First-principles data

At the r²SCAN+rVV10 level, Tl2PdCl6 (space group Fm-3m) shows a rms displacement along one axis at 298 K (Tl) of 0.174 Å, a rms displacement along one axis at 298 K (Pd) of 0.108 Å and a rms displacement along one axis at 298 K (Cl) of 0.151 Å.
According to r2SCAN, tetragonal HfPd<sub>5</sub>Si (space group P4/mmm) has a rms displacement along one axis at 298 K (Hf) of 0.067 Å, a rms displacement along one axis at 298 K (Pd) of 0.067 Å and a rms displacement along one axis at 298 K (Si) of 0.070 Å.
According to r²SCAN+U+rVV10, CdI2-type vanadous chloride has a rms displacement along one axis at 298 K (V) of 0.103 Å and a rms displacement along one axis at 298 K (Cl) of 0.109 Å.
At the r²SCAN+rVV10 level, monoclinic V<sub>3</sub>MoS<sub>8</sub> (space group Cm) shows a rms displacement along one axis at 298 K (V) of 0.077 Å, a rms displacement along one axis at 298 K (Mo) of 0.072 Å and a rms displacement along one axis at 298 K (S) of 0.083 Å.
According to r²SCAN+rVV10, orthorhombic BaCaZnP<sub>2</sub> (space group Cmc2<sub>1</sub>) has a rms displacement along one axis at 298 K (Ba) of 0.105 Å, a rms displacement along one axis at 298 K (Ca) of 0.107 Å, a rms displacement along one axis at 298 K (Zn) of 0.106 Å and a rms displacement along one axis at 298 K (P) of 0.100 Å.
According to r2SCAN, trigonal LaCuZnP<sub>2</sub> (space group P3m1) has a rms displacement along one axis at 298 K (La) of 0.076 Å, a rms displacement along one axis at 298 K (Cu) of 0.110 Å, a rms displacement along one axis at 298 K (Zn) of 0.098 Å and a rms displacement along one axis at 298 K (P) of 0.081 Å.
At the r²SCAN+U level, rhombohedral lanthanum orthochromite (space group R-3c) shows a rms displacement along one axis at 298 K (La) of 0.070 Å, a rms displacement along one axis at 298 K (Cr) of 0.052 Å and a rms displacement along one axis at 298 K (O) of 0.087 Å.
According to r²SCAN+rVV10, cubic Y<sub>2</sub>MnSe<sub>4</sub> (space group Fd-3m) has a rms displacement along one axis at 298 K (Y) of 0.105 Å, a rms displacement along one axis at 298 K (Mn) of 0.109 Å and a rms displacement along one axis at 298 K (Se) of 0.105 Å.
According to r²SCAN+rVV10, cubic BaSrAuBi (space group F-43m) has a rms displacement along one axis at 298 K (Ba) of 0.120 Å, a rms displacement along one axis at 298 K (Sr) of 0.127 Å, a rms displacement along one axis at 298 K (Au) of 0.197 Å and a rms displacement along one axis at 298 K (Bi) of 0.116 Å.
According to r2SCAN, monoclinic Sr<sub>2</sub>AgPtO<sub>6</sub> (space group P2<sub>1</sub>/c) has a rms displacement along one axis at 298 K (Ag) of 0.078 Å, a rms displacement along one axis at 298 K (Sr) of 0.094 Å, a rms displacement along one axis at 298 K (Pt) of 0.069 Å and a rms displacement along one axis at 298 K (O) of 0.102 Å.
According to r2SCAN, Heusler Cu<sub>2</sub>TiIn has a rms displacement along one axis at 298 K (Cu) of 0.101 Å, a rms displacement along one axis at 298 K (Ti) of 0.077 Å and a rms displacement along one axis at 298 K (In) of 0.083 Å.
At the r²SCAN+rVV10 level, trigonal ScSiTe<sub>3</sub> (space group P-31m) shows a rms displacement along one axis at 298 K (Sc) of 0.112 Å, a rms displacement along one axis at 298 K (Si) of 0.107 Å and a rms displacement along one axis at 298 K (Te) of 0.110 Å.